Computed values

According to GGA-PBEsol, tetragonal LaNiSb$_{2}$ [P4/nmm, tetragonal] has a conventional cell volume (Z = 2) of 188.9 Å³ and a volume per atom of 23.61 Å³.
At the rVV10 level, PbGe2SeTe2 [P3m1] shows a cell volume V of 178.8 Å³ and a number of atoms in the cell of 6.
At the MACE-MPA-0 (machine-learned potential) level, tetragonal La$_{2}$MnCoSi$_{2}$ [P-4m2, tetragonal] shows a unit cell volume of 123.2 Å³ and a number of atoms in the cell of 6.
According to SevenNet-l3i5 (machine-learned potential), tetragonal FeGaGe [P4/nmm, tetragonal] has a unit-cell volume (6 atoms) of 89.24 Å³.